## (0001)-oriented zirconium carbosulfide MAX phase surface in P6₃/mmc
RPA, on RPBE's structures results
ΔE_ads of CO at the RPA level: -2.32 eV